DFT results

InGaZnO₄ [P2/m], complex of a substitutional hafnium impurity at the indium site and the gallium vacancy, an ordered alloy by HSE06 hybrid DFT (remark: the host may rearrange around Hf_In–v_Ga(+1); Hf_In–v_Ga can rearrange into a lower defect) -> charge-state transition level (+/-) referenced to the VBM 1.30 eV, charge-state transition level (+/-) under the CBM 1.69 eV
SrMgAl₄ [F4̄3m] by r2SCAN meta-GGA -> N(E) within ~0.2 eV of EF 0.422 states/eV per atom
ZnTe [F-43m], P on Te's site next to P on Te's site by r2SCAN meta-GGA -> pair binding energy (energy cost of separating the pair) for P_Te⁻ + P_Te⁻ -> (P_Te-P_Te)²⁻ -0.35 eV
1212-type TlSr₂YCu₂O₇ by r²SCAN shifted to the HSE06 gap -> theoretical offset of the absorption onset above the band gap 0.84 eV, threshold energy for direct absorption of 10 per micrometer 3.21 eV, direct optical absorption coefficient α at λ = 589 nm 0.00 per μm, maximum theoretical PV efficiency for a 0.5-micrometer-thick absorber (direct absorption only) 3.0 %
chalcopyrite CdSiAs₂, temperature: 300, mass of: Cd, mass: 28.1 by Boltzmann equation in r²SCAN, with Cd's mass set to 28.1 -> orientation-averaged phonon thermal conductivity at 300 K from the Boltzmann transport equation using r²SCAN and a modified mass for one element 15.78 W/m-K, largest principal value of the r2SCAN BTE lattice thermal conductivity tensor at 300 K with the mass of one element artificially altered 16.56 W/m-K, smallest principal component of the lattice thermal conductivity tensor at 300 K from the Boltzmann transport equation with r²SCAN and a modified mass for one element 14.22 W/m-K, ratio of maximum to minimum directional lattice thermal conductivity at 300 K from the Boltzmann transport equation with r2SCAN and an altered atomic mass for one element 1.16, direction-averaged κL at 300 K without isotope scattering (r2SCAN phonon BTE, modified atomic mass for one element) 15.88 W/m-K, average frequency-normalised phonon broadening at 300 K from Boltzmann transport in r2SCAN with a modified mass for one element 0.71 %
CaTe [P6₃/mmc] by HSE06 hybrid DFT -> theoretical direct gap Eg^dir 2.89 eV
Cr5Ir [P4/mmm] by PET-OMat-S (machine-learned potential) -> bulk modulus 213 GPa
Ba₃Cu₂O₅, (010) thin film, about 8 Å thick (on the ordered crystal's own axes), with Pb for the outermost Ba by DFT (PBEsol) -> average nearest-neighbor distance 2.085 Å, thickness d from the bottommost to the topmost atom 6.692 Å, distance from a substituted site to the nearest host atom in the film 2.460 Å
Ba₂PdPt₃Ga₄ [P4̄m2] by r2SCAN meta-GGA (remark: metallic, and in good metals electrons carry most of the heat) -> bulk/shear modulus ratio 5.30, longitudinal speed of sound 3.36 km/s, shear-wave speed cs 1.30 km/s, mean sound velocity vm 1.48 km/s, θD 159 K, minimum phonon thermal conductivity 0.44 W/m-K
Ta₃Nb₄CN₆ [P3m1], substitutional arsenic impurity at the nitrogen site (site 1 of 6), 16.7% As by HSE12s -> N(E) within ~0.4 eV of EF 0.216 states/eV per atom
Ni₂AuCu [P4/mmm] by HSE06 hybrid DFT -> total magnetic moment per atom 0.48 Bohr magnetons per atom
NaCl-type SnSe by r²SCAN+SOC (remark: The undoped crystal's own electrons and holes change the coefficient by 10 μV/K or more up to 10¹⁸ per cm³ at 300 K, up to 10¹⁹ at 600 K and up to 10²⁰ at 900 K, and the second set's often at heavier doping and lower temperature too. Those values, of which some even have their sign reversed, hang on the gap, and on giving electrons and holes the same relaxation time. r2SCAN usually makes a gap too narrow. HSE06 gives these bands a gap of 0.20 eV) -> Seebeck coefficient S (undoped, DOS scattering, 300 K) -41 μV K⁻¹, Seebeck coefficient S (undoped, DOS scattering, 600 K) -10 μV K⁻¹, Seebeck coefficient S (undoped, DOS scattering, 900 K) -3 μV K⁻¹